Computed values

r2SCAN+SOC run on NaLi2Mg2SbO6 [C2/m] finished: valence spin splitting = 0.00 meV, valence spin splitting coefficient α = 0.00 eV Å, conduction spin splitting = 0.00 meV, conduction spin splitting coefficient α = 0.00 eV Å
r2SCAN+rVV10 with HSE06 band edges run on ordered AgInSe₁.₅S₀.₅ [C2, No. 5], substitutional N impurity at the S site (N_S), growth conditions giving the lowest defect formation energy finished: formation energy with Fermi level in mid gap = 3.41 eV
optB88-vdW run on indium(II) sulfide (InS) [R3̄m, No. 166] (remark: doubtful: it includes the strain energy of another functional's geometry) finished: energy relative to the Pnnm structure = 14.59 meV/atom
r2SCAN+rVV10 run on BiF₈Sb [P2₁/m, No. 11] finished: nearest neighbours (Sb–F) = 1.86 Å, nearest neighbours (Bi–F) = 2.21 Å
r2SCAN+rVV10 shifted to the HSE06 gap run on Bi₄S₉Sb₂ [C2/c, No. 15] finished: computed onset above band gap = 0.40 eV, onset of direct absorption at 10 per μm = 2.46 eV, direct absorption at 589 nm = 0.00 per μm, efficiency of an ideal solar cell 0.5 μm thick by direct absorption = 13.1 %
r2SCAN with HSE06 band edges run on B₂S₆Sr₃ [C2/c, No. 15], S vacancy (V_S), 8f site at (0.07, 0.2, 0.93), most favorable growth conditions for the defect finished: formation energy with Fermi level in mid gap = 2.93 eV
HSE06+SOC run on GaLa₅Se₈ [I4̄, No. 82], free carriers (electrons) finished: Seebeck coefficient at 600 K (doping 1e+18 per cm³) = -538 μV/K, Seebeck coefficient at 600 K (doping 1e+19 per cm³) = -343 μV/K, Seebeck coefficient at 600 K (doping 1e+20 per cm³) = -174 μV/K, Seebeck coefficient at 600 K (doping 1e+21 per cm³) = -106 μV/K
HSE06+SOC run on Cu₂GeSTe₃Zn [Cm, No. 8], holes finished: Seebeck coefficient at 600 K (doping 1e+18 per cm³) = 378 μV/K, Seebeck coefficient at 600 K (doping 1e+19 per cm³) = 316 μV/K, Seebeck coefficient at 600 K (doping 1e+20 per cm³) = 162 μV/K, Seebeck coefficient at 600 K (doping 1e+21 per cm³) = 88 μV/K